crystal & space group & functional & result \\
\hline
tetragonal Re8V & I4/mmm, no. 139 & HSE03 & unit-cell volume 260.8 Å³; number of formula units Z 2 \\
tetragonal Ni12Pt3Fe & P4/mmm, no. 123 & EAM (force field) & volume of the unit cell 181.1 Å³; number of formula units Z 1 \\
monoclinic Th7Ge2Si11 & Pm, no. 6 & r2SCAN & volume of the conventional unit cell 426.6 Å³; number of formula units Z 1 \\
orthorhombic Au3Lu & Pmmn, no. 59 & r2SCAN+rVV10 & volume of the conventional unit cell (8 atoms) 149.5 Å³; volume per atom 18.68 Å³ \\
SrZrF6 & R-3 & PET-MAD-S 1.6 (machine-learned potential) & cell volume V (hexagonal axes, Z = 3) 519.0 Å³; volume per atom 21.62 Å³ \\
tetragonal In2GeS & I-42d, no. 122 & r2SCAN+rVV10 & unit cell volume (16 atoms) 438.8 Å³; volume per atom 27.43 Å³ \\
Ba2RuH6 & Fm-3m & MS-B86bl & cell volume V (Z = 4) 526.7 Å³ \\
monoclinic SnIn10S14 & Pm, no. 6 & r2SCAN & volume of the unit cell (25 atoms) 597.2 Å³ \\